Calculated properties

formula & symmetry & theory & result \\
\hline
orthorhombic Hf2ZrNi2Pd2As4 & Fmm2, #42 & PBEsol & cell volume 806.6 Å³; number of formula units Z 4 \\
ilmenite-type LiNbO3 & R-3, #148 & PBEsol & cell volume (hexagonal axes) 331.4 Å³; number of atoms in the cell 30 \\
tetragonal SrAgLiGe2 & I-4m2, #119 & optPBE-vdW & cell volume 217.9 Å³; number of atoms in the cell 10 \\
hexagonal Cr4AlGeC2 & P-6m2, #187 & r2SCAN & cell volume (8 atoms) 90.80 Å³ \\
orthorhombic LaLu2TaO7 & Cmcm, #63 & SevenNet-0+D3(BJ) (machine-learned potential) & cell volume 582.7 Å³; number of formula units Z 4 \\
AgFeS2 & I-42d & r2SCAN & cell volume (16 atoms) 332.3 Å³ \\
ZrW2TiSi4 & Pmm2 & PBEsol & cell volume 123.8 Å³; number of atoms in the cell 8; volume per atom 15.47 Å³ \\
orthorhombic ZrGeTe3Se & Pmn21, #31 & r2SCAN+rVV10 & cell volume 368.4 Å³; number of atoms in the cell 12; volume per atom 30.70 Å³ \\
orthorhombic Cr3Cu & Cmmm, #65 & AM05 & cell volume (8 atoms) 88.91 Å³ \\
hexagonal TaNb5N6 & P-62m, #189 & PBEsol & cell volume 125.3 Å³; number of atoms in the cell 12 \\
ZnGeN2 & P-6m2 & PET-OMAD-S (machine-learned potential) & cell volume (Z = 1) 43.94 Å³ \\
Cs2CeI6 & P-3m1 & r2SCAN & cell volume (Z = 1) 431.4 Å³ \\
Y3Ru2Ni & P4/mmm & LDA & cell volume (Z = 1) 109.4 Å³ \\
tetragonal Pu4S3OF4 & I-42m, #121 & SevenNet-l3i5 (machine-learned potential) & cell volume 455.7 Å³; number of atoms in the cell 24 \\
Mg2Si & Pnma & r2SCAN & cell volume (12 atoms) 234.5 Å³ \\
LiRu2Tl & I4/mmm & SevenNet-l3i5 (machine-learned potential) & cell volume (Z = 2) 125.3 Å³ \\
tetragonal Cs2PbCl2At2 & I4/mmm, #139 & BEEF-vdW & cell volume (14 atoms) 687.8 Å³ \\
In4As3P & Cm & BEEF-vdW & cell volume 469.7 Å³; number of formula units Z 2 \\
rhombohedral LaSb5O12 & R-3m, #166 & MACE-MPA-0 (machine-learned potential) & cell volume (hexagonal axes, 54 atoms) 790.8 Å³ \\
NiAs-type NbS & - & MACE-MPA-0 (machine-learned potential) & cell volume 62.92 Å³; number of atoms in the cell 4 \\
MnNi3Be4 & R-3m & r2SCAN+rVV10 & cell volume (hexagonal axes) 217.0 Å³; number of formula units Z 3 \\
tetragonal La8O8Te3S & P4/mmm, #123 & PBEsol & cell volume (20 atoms) 420.4 Å³; volume per atom 21.02 Å³ \\
orthorhombic Cd5ZnS4Te2 & Pmm2, #25 & Stillinger-Weber (force field) & cell volume (Z = 1) 320.7 Å³ \\
rhombohedral SnSi3 & R3m, #160 & PET-OMAD-S (machine-learned potential) & cell volume (hexagonal axes) 279.2 Å³; number of formula units Z 3; volume per atom 23.27 Å³ \\
hexagonal Ti6ZnAs2 & P-62m, #189 & mBEEF & cell volume (Z = 1) 142.9 Å³ \\
CePd3Se4 & Pm-3n & r2SCAN & cell volume 349.8 Å³; number of atoms in the cell 16 \\
tetragonal Y2AuGa & P4/mmm, #123 & r2SCAN & cell volume (Z = 1) 92.04 Å³ \\
cubic Sr3IrCl3 & Pm-3m, #221 & r2SCAN & cell volume (7 atoms) 210.1 Å³ \\
orthorhombic Sc11Pd4Au9 & Cmmm, #65 & r2SCAN & cell volume 901.0 Å³; number of formula units Z 2; volume per atom 18.77 Å³ \\
orthorhombic Ni6Zn5Ge & Immm, #71 & r2SCAN & cell volume (24 atoms) 279.8 Å³; volume per atom 11.66 Å³ \\
ZrVIr & Imma & PBEsol & cell volume (Z = 4) 192.8 Å³ \\
orthorhombic Mg2PSb3 & Cmc21, #36 & HSE06 & cell volume 744.0 Å³; number of formula units Z 4 \\